Calculated properties

WAsS (space group R$\bar{3}$m, no. 166), temperature: 300 / Boltzmann equation in r2SCAN+rVV10 / mean lattice thermal conductivity in r2SCAN with dispersion forces at 300 K: 34.8 W/(m K) / mean width of the phonons, as a share of their frequency, at 300 K by the Boltzmann equation in r2SCAN: 0.25 % / share of the lattice thermal conductivity that is tunnelling between modes at 300 K by the Boltzmann equation in r2SCAN: 0.10 %
BeGeAs2 (space group I-42d), temperature: 300 / Boltzmann equation in r2SCAN+rVV10 / mean lattice thermal conductivity in r2SCAN with dispersion forces at 300 K: 47.0 W/(m K) / lattice thermal conductivity in its worst direction at 300 K by the Boltzmann equation in r2SCAN: 45.99 W/(m K) / ratio of the best direction's lattice thermal conductivity to the worst's at 300 K by the Boltzmann equation in r2SCAN: 1.03 / mean width of the phonons, as a share of their frequency, at 300 K by the Boltzmann equation in r2SCAN: 0.20 % / share of the lattice thermal conductivity that is tunnelling between modes at 300 K by the Boltzmann equation in r2SCAN: 0.00 %
MgBe$_{2}$Se$_{3}$ (space group Cmc2$_{1}$, no. 36), temperature: 300 / Boltzmann equation in r2SCAN+rVV10 / mean lattice thermal conductivity in r2SCAN with dispersion forces at 300 K: 19.57 W/(m K) / lattice thermal conductivity in its worst direction at 300 K by the Boltzmann equation in r2SCAN: 17.53 W/(m K) / ratio of the best direction's lattice thermal conductivity to the worst's at 300 K by the Boltzmann equation in r2SCAN: 1.18 / mean width of the phonons, as a share of their frequency, at 300 K by the Boltzmann equation in r2SCAN: 0.50 % / share of the lattice thermal conductivity that is tunnelling between modes at 300 K by the Boltzmann equation in r2SCAN: 1.00 %